{"compound": "AlGaIn4N6", "space_group": "Cm, #8", "method": "LDA", "unit cell volume (24 atoms) [Å³]": 326.8, "volume per atom [Å³]": 13.62}